At the r2SCAN level, LaHfGe [I4/mmm] shows a ΔE_hull of 64 meV atom⁻¹, a cohesive energy E_c of 5.41 eV atom⁻¹, a density of states at the Fermi level of 0.52 per eV per atom, a γ_band of 3.66 mJ/(mol K²), a crystal density of 8.43 g/cm3 and an energy of formation including the spin-orbit interaction of -0.684 eV atom⁻¹.
At the r2SCAN level, Fe2NiPt3 [Cmmm] shows a ΔE_hull of 8 meV atom⁻¹, a cohesive energy E_c of 5.48 eV atom⁻¹, a density of states at the Fermi level of 0.73 per eV per atom, a γ_band of 10.32 mJ/(mol K²), a crystal density of 15.29 g/cm3 and an energy of formation including the spin-orbit interaction of -0.296 eV atom⁻¹.